{"compound": "tetragonal LaMnTi2O6", "space_group": "P42/nmc", "method": "DFT-r2SCAN", "remark": "the magnetic order is undecided", "magnetic moment [μB/formula unit]": 0.99}